Simulation summary

formula	space group	method	electric field gradient V<sub>zz</sub> at Zr [×10²¹ V/m²]	quadrupole asymmetry parameter for zirconium	Zr quadrupolar coupling constant C<sub>Q</sub> (absolute value) [MHz]	highest nuclear quadrupole resonance frequency of zirconium [MHz]	electric field gradient V<sub>zz</sub> at Bi [×10²¹ V/m²]	quadrupole asymmetry parameter for bismuth
Zr3Pd3Bi4	I-43d	r2SCAN meta-GGA	1.83	0.00	7.79	2.34	-20.9	0.00